## tetragonal Ni5MnP in P4/mmm, No. 123
PET-OMat-S (machine-learned potential) results
cell volume (7 atoms): 80.72 Å³
volume per atom: 11.53 Å³

## cubic Pd2Au in Fm-3m, No. 225
HSE12 results
volume of the unit cell: 232.3 Å³
number of atoms in the cell: 12

## CeAuOS in Cmme
GGA-PBEsol results
cell volume (16 atoms): 280.2 Å³
volume per atom: 17.51 Å³

## cubic Si3B4O12 in I-43d, No. 220
r2SCAN+rVV10 results
volume of the conventional unit cell: 1021 Å³
number of atoms in the cell: 76

## monoclinic WNbHf2C4 in C2/m, No. 12
r²SCAN results
cell volume: 184.3 Å³
number of atoms in the cell: 16

## Rb2VCl3F in Immm
GGA-PBEsol results
remark: not the ground state
cell volume V (Z = 2): 339.2 Å³

## tetragonal Ir2FeTa in P4/mmm, No. 123
r²SCAN results
cell volume V (4 atoms): 57.68 Å³

## Tl3Bi2InSe6 in C2/m
r2SCAN+rVV10 results
conventional cell volume: 685.4 Å³
number of atoms in the cell: 24
volume per atom: 28.56 Å³

## cubic MoTa2Ti in Fm-3m, No. 225
EAM (force field) results
cell volume V: 277.8 Å³
number of atoms in the cell: 16
volume per atom: 17.37 Å³

## orthorhombic Co2Ge in Pnma, No. 62
GGA-PBEsol results
unit-cell volume (12 atoms): 133.0 Å³

## tetragonal BeHg15Ag8GdB7Se32 in P-4, No. 81
r2SCAN+rVV10 results
unit cell volume (64 atoms): 1527 Å³

## 2H-WTe2 in P6_3/mmc, No. 194
DFT-LDA results
cell volume: 143.5 Å³
number of atoms in the cell: 6

## orthorhombic Ni5Pr4Ba in Cmcm, No. 63
GGA-PBEsol results
conventional cell volume (40 atoms): 943.6 Å³

## monoclinic Al2PSb in Cm, No. 8
r2SCAN+SOC results
unit cell volume: 393.5 Å³
number of atoms in the cell: 16

## hexagonal Cu2ZrYGe2 in P-6m2, No. 187
HSE results
conventional cell volume (Z = 1): 106.7 Å³

## orthorhombic Mo2TiWTe8 in Imm2, No. 44
rev-vdW-DF2 results
unit cell volume (24 atoms): 614.2 Å³

## rhombohedral In5P2As2Sb in R3m, No. 160
GGA-PBE results
unit-cell volume (hexagonal axes, 30 atoms): 888.8 Å³

## HfMoN2 in P-6m2
GGA-PBE results
unit cell volume: 43.48 Å³
number of formula units Z: 1

## monoclinic Zn2As2O7 in C2/m, No. 12
CHGNet 0.3.0 (machine-learned potential) results
conventional cell volume: 273.7 Å³
number of formula units Z: 2

## Ca2SiS4 in P21/m
MS-B86bl results
unit cell volume (14 atoms): 327.2 Å³

## monoclinic BiGd3O6 in C2/m, No. 12
r²SCAN results
unit cell volume: 1778 Å³
number of formula units Z: 12

## orthorhombic NiSeS in Pmn2_1, No. 31
r2SCAN+rVV10 results
unit cell volume: 101.2 Å³
number of atoms in the cell: 6
volume per atom: 16.87 Å³

## hexagonal Mo5V2NbLi4N12 in P-6, No. 174
r²SCAN results
unit cell volume (24 atoms): 224.9 Å³

## tetragonal PdCuSr2O4 in P4/mmm, No. 123
r²SCAN results
unit-cell volume (8 atoms): 108.8 Å³